Calculated properties

1. La4MgAg3 (Pmmm, orthorhombic): DFT-r2SCAN EFG Vzz (Mg) 0.39 ×10²¹ V/m², EFG asymmetry parameter η at the Mg site 0.70, Mg quadrupolar coupling constant CQ (absolute value) 1.88 MHz, highest Mg NQR frequency 0.521 MHz
2. Ba2RhN (I-42d, tetragonal): r2SCAN+rVV10 EFG Vzz (Ba) -25.5 ×10²¹ V/m², EFG asymmetry parameter η at the Ba site 0.04, Ba quadrupolar coupling constant CQ (absolute value) 146 MHz, highest Ba NQR frequency 72.9 MHz, EFG Vzz (Rh) -17.9 ×10²¹ V/m², EFG asymmetry parameter η at the Rh site 0.00
3. CaCo2SiAs (I4mm): DFT-r2SCAN EFG Vzz (Ca) -1.28 ×10²¹ V/m², EFG asymmetry parameter η at the Ca site 0.20, Ca quadrupolar coupling constant CQ (absolute value) 1.26 MHz, highest Ca NQR frequency 0.270 MHz, EFG Vzz (Co) -2.58 ×10²¹ V/m², EFG asymmetry parameter η at the Co site 0.93
4. CrPdPt3 (C2/m, monoclinic): DFT-r2SCAN EFG Vzz (Cr) -1.12 ×10²¹ V/m², EFG asymmetry parameter η at the Cr site 0.63, Cr quadrupolar coupling constant CQ (absolute value) 4.06 MHz, highest Cr NQR frequency 2.16 MHz, EFG Vzz (Pd) 1.90 ×10²¹ V/m²
5. MnNiRhGe (I-4m2, tetragonal): DFT-r2SCAN EFG Vzz (Mn) -1.92 ×10²¹ V/m², EFG asymmetry parameter η at the Mn site 0.00, Mn quadrupolar coupling constant CQ (absolute value) 15.3 MHz, highest Mn NQR frequency 4.59 MHz, EFG Vzz (Ni) -0.83 ×10²¹ V/m², EFG asymmetry parameter η at the Ni site 0.00
6. BaGa2Sn2 (I4/mmm): DFT-r2SCAN EFG Vzz (Ba) -0.81 ×10²¹ V/m², EFG asymmetry parameter η at the Ba site 0.00, Ba quadrupolar coupling constant CQ (absolute value) 4.64 MHz, highest Ba NQR frequency 2.32 MHz, EFG Vzz (Ga) -3.81 ×10²¹ V/m², EFG asymmetry parameter η at the Ga site 0.00
7. PtC10N2H10Cl4 (C2/m, monoclinic): r2SCAN+rVV10 EFG Vzz (N) 1.71 ×10²¹ V/m², EFG asymmetry parameter η at the N site 0.16, N quadrupolar coupling constant CQ (absolute value) 0.844 MHz, highest N NQR frequency 0.667 MHz, EFG Vzz (Cl) 18.7 ×10²¹ V/m², EFG asymmetry parameter η at the Cl site 0.05
8. CsPaH2F8 (P-3, trigonal): DFT-r2SCAN EFG Vzz (Cs) 5.42 ×10²¹ V/m², EFG asymmetry parameter η at the Cs site 0.00, Cs quadrupolar coupling constant CQ (absolute value) 0.450 MHz, highest Cs NQR frequency 0.096 MHz, EFG Vzz (Pa) -29.3 ×10²¹ V/m², EFG asymmetry parameter η at the Pa site 0.00